Se4N4 (space group C2/c) | r2SCAN+rVV10 | unit cell volume (Z = 4) 579.5 Å³ | volume per atom 18.11 Å³
cubic VInF<sub>3</sub> (space group Pm-3m) | PBEsol | unit cell volume 70.77 Å³ | number of formula units Z 1 | volume per atom 14.15 Å³
Xe (space group P63/mmc) | r2SCAN+D3(BJ) | cell volume V 122.3 Å³ | number of atoms in the cell 2 | volume per atom 61.13 Å³
orthorhombic K<sub>2</sub>PdTe<sub>2</sub> (space group Cmc2<sub>1</sub>) | HSE06 | volume of the conventional unit cell 679.9 Å³ | number of atoms in the cell 20
cubic Co<sub>21</sub>Ge<sub>2</sub>B<sub>6</sub> (space group Fm-3m) | r2SCAN | unit cell volume 1119 Å³ | number of atoms in the cell 116
TiO(SO4) (space group P4/n) | r2SCAN+rVV10 | conventional cell volume (14 atoms) 154.3 Å³
hexagonal Hf<sub>3</sub>C<sub>2</sub> (space group P6<sub>3</sub>/mmc) | PBEsol | unit cell volume 149.4 Å³ | number of atoms in the cell 10
cubic CsPbBr<sub>3</sub> | LAK | cell volume V 213.9 Å³ | number of atoms in the cell 5
tetragonal Ag<sub>3</sub>Sn (space group I4/mmm) | r2SCAN | unit cell volume 151.0 Å³ | number of atoms in the cell 8
orthorhombic Ti<sub>5</sub>Cu (space group Cmmm) | MACE-MPA-0 (machine-learned potential) (remark: doubtful: it relaxed to a cell whose proportions differ from the given one's by over 8%) | volume of the unit cell 192.6 Å³ | number of formula units Z 2
trigonal Ca<sub>2</sub>PbBr<sub>6</sub> (space group P-31m) | r2SCAN+D3(BJ) | unit cell volume 301.2 Å³ | number of formula units Z 1
cubic Rb<sub>2</sub>Te | PBEsol | unit cell volume (12 atoms) 601.1 Å³
tetragonal Cu<sub>4</sub>Si (space group I4/m) | PET-OMat-S (machine-learned potential) | unit-cell volume 119.0 Å³ | number of atoms in the cell 10
monoclinic PbSnTeSe (space group P2<sub>1</sub>/m) | HISS+SOC | volume of the unit cell 246.7 Å³ | number of formula units Z 2
monoclinic ordered WSe<sub>0.25</sub>Te<sub>1.75</sub> (space group Pm) | PBE+D3(BJ) | cell volume V 290.3 Å³ | number of atoms in the cell 12
hexagonal BaPd<sub>3</sub>Pb<sub>2</sub> (space group P6/mmm) | r2SCAN | unit cell volume 144.3 Å³ | number of atoms in the cell 6